| Crystal | Space group | System | experiment | Functional | Remark | Result |
|---|---|---|---|---|---|---|
| monoclinic RhScSi2Zr | C2/m | - | - | r2SCAN | - | bulk modulus B 151 GPa |
| orthorhombic BaAgCmSe3 | Cmcm | - | - | r2SCAN+rVV10 | - | principal EFG component V_zz at the Ag site 2.34 ×10²¹ V/m²; asymmetry parameter of the electric field gradient at Ag 0.99; principal EFG component V_zz at the Ba site -1.53 ×10²¹ V/m²; asymmetry parameter of the electric field gradient at Ba 0.20; magnitude of the Ba quadrupole coupling constant 8.73 MHz; position of the highest-frequency peak in the barium NQR spectrum 4.39 MHz |
| orthorhombic F6K2Pu | Immm | - | - | r2SCAN+U | - | 3p orbital population per K atom (occupied states) 6.0; potassium 3p band centre (filled states only, valence band top at zero) -10.25 eV; 6d orbital population per Pu atom (occupied states) 1.1; plutonium 6d band centre (filled states only, valence band top at zero) -3.54 eV; 5f orbital population per Pu atom (occupied states) 4.6; plutonium 5f band centre (filled states only, valence band top at zero) -1.00 eV |
| rhombohedral CGePb8 | R3m | - | - | r2SCAN | - | lowest ω_opt(Γ) (< 0 if imaginary) 12.81 1/cm |
| orthorhombic AlCePd2 | Pnma | - | - | r2SCAN | - | magnitude of the Al quadrupole coupling constant 7.28 MHz; position of the highest-frequency peak in the aluminum NQR spectrum 2.18 MHz |
| monoclinic CuInP2S6 (copper indium phosphorus sulfide) | Cc | - | - | HSE06 | - | theoretical monolayer band gap 2.84 eV |
| hexagonal BGaN2 | P-6m2 | - | - | rev-vdW-DF2 | - | V/N 12.7 A^3/atom |
| monoclinic Cl7KMo2O2 | C2/c | - | - | r2SCAN+U+rVV10 | - | local magnetic moment on Mo 0.40 μ_B; local magnetic moment on O -0.09 μ_B |
| orthorhombic S4SrY3 | Cmmm | - | - | r2SCAN | - | strontium 4d density of states at the Fermi energy per eV per strontium atom 0.30; yttrium 4d density of states at the Fermi energy per eV per yttrium atom 0.78; sulfur 3p density of states at the Fermi energy per eV per sulfur atom 0.065 |
| monoclinic InPRb | C2/m | - | - | PBEsol | doubtful | relative permittivity ε_r (electronic contribution, averaged over directions) 9.502; isotropically averaged refractive index n(λ → ∞) 3.083 |
| monoclinic Br5MnRbSr | C2/c | - | - | HSE06 | - | theoretical min. direct gap 4.96 eV |
| K2Sn(NH2)6 | R-3 | - | - | r2SCAN shifted to the HSE06 gap | - | static refractive index n(0) 1.61; optical dielectric constant 2.61; refractive index at 589 nm 1.64; optical birefringence (λ → ∞) 0.037; birefringence at a wavelength of 589 nm 0.048; Abbe's number 34 |
| Sc6Pd5Cu | Immm | - | - | r2SCAN | - | mean Bader charge on scandium atoms 1.58 e; mean Bader charge on palladium atoms -1.65 e; mean Bader charge on copper atoms -1.24 e |
| monoclinic AlFe3Mn4 | Cm | elements: metals | - | r2SCAN | - | lowest formation energy of an A_B + B_A antisite defect pair -0.09 eV |
| RbKOs2O8 | I-4m2 | - | - | r2SCAN | - | principal EFG component V_zz at the Rb site 2.80 ×10²¹ V/m²; asymmetry parameter of the electric field gradient at Rb 0.00; magnitude of the Rb quadrupole coupling constant 9.03 MHz; position of the highest-frequency peak in the rubidium NQR spectrum 4.51 MHz; principal EFG component V_zz at the K site 0.58 ×10²¹ V/m²; asymmetry parameter of the electric field gradient at K 0.00 |
| Cu2CoSnSe4 | I-42m | at 300 K | - | r2SCAN | - | phonon frequency below which 50% of the heat is carried 32 1/cm; phonon frequency below which 90% of the heat is carried 75 1/cm |
| Sc2O2Se | P63/mmc | - | - | r2SCAN | - | V/N 14.3 A^3/atom |
| orthorhombic AsFe14Ge9 | Amm2 | - | - | a learned potential, on a structure that the potential relaxed and DFT didn't | - | MLIP-relaxed volume (no DFT relaxation) 13.55 A^3/atom; MLFF formation energy E_form of the MLFF-optimised structure without DFT re-optimisation 0.105 eV/atom; energy relative to competing phases from a machine-learning potential, on a geometry optimized with the potential but not with DFT 205 meV/atom |
| cubic Al4CoCu7Mn4 | P-43m | - | - | TM | - | DOS within ~0.4 eV of E_F 0.429 states/eV per atom; spin polarization P close to the Fermi level -20.06 %; maximum local spin moment 3.346 μ_B |
| rhombohedral KPo2Y | R-3m | - | - | r2SCAN+rVV10 | - | formation energy relative to the convex hull 0.0 meV/atom; atomization energy per atom 3.92 eV/atom; mass per unit volume 6.07 g/cc; ΔH_f (incl. SOC) -1.278 eV/atom |
| trigonal CN2Zr3 | P-3m1 | on the lattice of Ti3CN2 | - | r2SCAN | - | phonon resistivity ρ_ph perpendicular to c at T = 300 K 6.902 μΩ cm; phonon-limited resistivity along the c axis at 300 K 6.303 μΩ cm; electron-phonon coupling strength λ 0.501; electron mean free path at 300 K 12.17 nm |
| TiNiSi-type LaPtSn | Pnma | - | - | r2SCAN | - | bulk resistivity times mean free path along the axis where the product is largest 30.1 ×10⁻¹⁶ Ω m² |
| cubic AuInPdTi | F-43m | - | - | r2SCAN | - | theoretical bandgap energy 0.00 eV |
| hexagonal AsCa2Cu2P | P-6m2 | +1.6% uniaxial strain along [1-100], other dimensions held | - | r2SCAN | - | nearest-neighbor distance averaged over all atoms 2.603 Å; distance from phosphorus to the closest atom in its first coordination shell 2.371 Å; maximum first-shell P–neighbour separation r_max 2.394 Å |
| tetragonal Al6MoNb | P4/mmm | - | - | PBEsol | - | elastic stiffness c33 276.5 GPa; elastic stiffness c44 104.3 GPa; ν_H 0.238; longitudinal acoustic velocity (polycrystalline average) 7.351 km/s; shear sound speed (polycrystalline) 4.312 km/s; elastic Debye temperature θ_D 574.1 K |
| ThRh2As | P21/c | - | - | r2SCAN+rVV10 | - | E_form -1.01 eV/atom |
| orthorhombic BaMnO4 (barium manganate(VI)) | P212121 | - | - | r2SCAN with spin–orbit coupling | - | spin magnetization 0.13 T |
| orthorhombic B4NbSc | Immm | - | - | r2SCAN | - | G 248 GPa; Young's modulus of elasticity 559 GPa; Poisson ratio (ν) 0.13; mass per unit volume 5.30 g/cc; K 247 GPa; universal anisotropy index A^U 0.16 |
| orthorhombic BaLaLiSe3 | Cmcm | - | - | r2SCAN+rVV10 | - | VB1–VB2 splitting 0.00 eV |
| m-zirconium(IV) oxide | - | at 10 GPa | ZrO2 (monoclinic, P21/c) at ambient pressure: thermal conductivity = 7.1 W/(m K) (ceramic, 298 K) | r2SCAN | - | lowest ω_opt(Γ) (< 0 if imaginary) 188.0 1/cm; average lattice thermal conductivity at 300 K 16.52 W/(m·K); isotropic average of the lattice thermal conductivity tensor at 300 K in the absence of isotopic disorder 16.75 W/(m·K) |
| C10H5IO3 | P-1 | - | - | r2SCAN+rVV10 | - | minimum C–H interatomic distance 1.08 Å; minimum C–O interatomic distance 1.22 Å; nearest-neighbour C–C distance 1.36 Å; minimum C–I interatomic distance 2.09 Å |
| orthorhombic Ca2P2Zn | Cmc21 | p-type carriers | - | HSE06 with spin–orbit coupling | - | S at carrier concentration 1e+18 cm⁻³ and T = 600 K 592 μV/K; S at carrier concentration 1e+19 cm⁻³ and T = 600 K 396 μV/K; S at carrier concentration 1e+20 cm⁻³ and T = 600 K 214 μV/K; S at carrier concentration 1e+21 cm⁻³ and T = 600 K 85 μV/K |